DFT results

r2SCAN+rVV10 with HSE06 band edges predicts that a hexagonal vanadium aluminum carbide (10-10)/tetragonal germanium dioxide (100) stack (remark: this method failed a lab check: a barrier's change between two metals on one substrate) has an n-SBH of -0.06 eV and a p-SBH of 3.81 eV.
r2SCAN+rVV10 with HSE06 band edges gives a hexagonal tungsten carbide (10-10)/tetragonal zinc germanium arsenide (100) stack (remark: this method failed a lab check: a barrier's change between two metals on one substrate) an n-SBH of 0.58 eV and a p-SBH of 0.44 eV.